Computed values

Formula  Space group  Case  Method  Remark  Result
cubic TlTaO3  #221  -  PBEsol  -  mean atomic volume 13 A^3/atom
orthorhombic ZrTa3Al2  #42  -  PBEsol  without LO-TO splitting  ω_max(Γ) 459 cm⁻¹
monoclinic Mg5CdS6  #12  (1 0 -1) slab, top layer Mg5CdS6, then Mg5CdS6, from the bulk band edges  r2SCAN  -  E_vac − E_VBM 5.4 eV
c-Si  -  (B_Si + Ga_Si) complex  HSE06  -  μ_spin(q = -1) 1 μB; μ_spin(q = -2) 0 μB
Rb3PbZn2F9  P-3m1  -  r2SCAN  -  computed Eg^dir 5.14 eV; computed band gap with SOC 4.06 eV
tetragonal TaGaAl2  #139  -  PBEsol  -  lowest optical phonon frequency at Γ (imaginary shown as negative) 111.5 cm⁻¹; phonon-limited basal-plane resistivity at 300 K 21.23 μΩ-cm; phonon-limited resistivity along the c axis at 300 K 25.85 μΩ-cm; electron-phonon coupling strength λ 0.133; electron mean free path λ (300 K) 28.55 nm
monoclinic LiPbTiF6  #9  -  r2SCAN+U  -  saturation magnetic polarisation Js 0.092 T
tetragonal Ta2Co  #140  (001) biaxial strain, ε = -3%  PBEsol  -  lowest optical phonon frequency at Γ (imaginary shown as negative) 110.3 cm⁻¹
In2HfSe3  P21/m  sheet, 1 layer  HSE06  -  surface EA 3.4 eV
CsScS2  R-3m  -  r2SCAN+rVV10  -  E_above_hull 0.0 meV atom⁻¹; E_coh 4.80 eV/atom; calculated density 3.94 g cm⁻³
tetragonal EuCo4P3  #123  -  r2SCAN  -  lowest optical phonon frequency at Γ (imaginary shown as negative) 91.95 cm⁻¹
tetragonal ZnIn2Te4  #111  -  r2SCAN+SOC  The undoped crystal's own electrons and holes change the coefficient by 10 μV/K or more up to 10¹⁸ per cm³ at 900 K, and the second set's often at heavier doping and lower temperature too. Those values hang on the gap, and on giving electrons and holes the same relaxation time. r2SCAN usually makes a gap too narrow. HSE06 gives these bands a gap of 1.23 eV  intrinsic Seebeck coefficient at 600 K with DOS scattering -410 uV/K; intrinsic Seebeck coefficient at 900 K with DOS scattering -381 uV/K
K5ClF4  R-3m  -  r2SCAN  -  electron occupation of the 3p subshell per potassium atom 6.0; band center ε_3p − E_VBM of occupied K states -11.35 eV; electron occupation of the 3p subshell per chlorine atom 5.8; band center ε_3p − E_VBM of occupied Cl states -0.74 eV; electron occupation of the 2p subshell per fluorine atom 5.8; band center ε_2p − E_VBM of occupied F states -1.87 eV
orthorhombic Na2ZnBr4  #65  -  r2SCAN+D3(BJ)  -  computed direct gap Eg,dir 3.858 eV
monoclinic CoRhSb6  #12  -  r2SCAN  -  E_above_hull 5 meV atom⁻¹; E_coh 3.47 eV/atom; calculated density 7.64 g cm⁻³; formation energy per atom including spin-orbit coupling -0.283 eV/atom
cubic Ca6ZrSe8  #225  (111) biaxial strain, ε = +1.2%  r2SCAN  -  lowest optical phonon frequency at Γ (imaginary shown as negative) 77.51 cm⁻¹; ⟨ε∞⟩ 5.305; mean long-wavelength refractive index 2.303